ScZr6N8 (space group Fm-3m), dilute Cu solute; DFT (r2SCAN); copper heat of solution 2.26 eV; E_sol(Cu) at the solubility limit 2.26 eV; volume change per Cu solute atom 3.8 Å³; enthalpy of solution at saturation relative to that from the pure element 0.00 eV